{"formula": "zinc telluride (ZnTe)", "xc": "a fit to the RPA's screening (on r²SCAN's bands)", "inverse screening radius [Å⁻¹]": 1.17}
{"formula": "orthorhombic Sr2PbO2(SO4)", "sg": "Cmc21", "xc": "DFT (r2SCAN)", "volumetric mass density [g/cm^3]": 5.00, "energy relative to competing phases [meV/atom]": 45, "E_coh per atom [eV atom⁻¹]": 4.89}
{"formula": "cubic Pr3Pd6Ga2", "sg": "Im-3m", "xc": "DFT (r2SCAN)", "formation energy from the elements [eV atom⁻¹]": -0.83}
{"formula": "TiSi2C3", "sg": "I-4m2", "case": "+3% biaxial strain in the (001) plane, other dimensions held", "xc": "DFT (PBE)", "hole effective mass m_h* harmonically averaged over directions [m_0]": 0.750, "E_strain [meV/atom]": 25.50, "avg. in-plane stress (+ = tension) [GPa]": 11.66}
{"formula": "cubic Sr2TaReO6", "sg": "Fm-3m", "xc": "DFT (r2SCAN)", "volume per atom [Å³ per atom]": 12.8}
{"formula": "BaAu2Ge2", "sg": "I4/mmm", "case": "(103) surface", "xc": "DFT (PBE)", "work function φ [eV]": 3.69}
{"formula": "RaPt2O4", "sg": "I41/a", "xc": "DFT (r2SCAN)", "formation energy from the elements [eV atom⁻¹]": -1.33}
{"formula": "rhombohedral Tl3SbS3", "sg": "R3m", "xc": "r²SCAN+rVV10", "static relative permittivity": 30.5}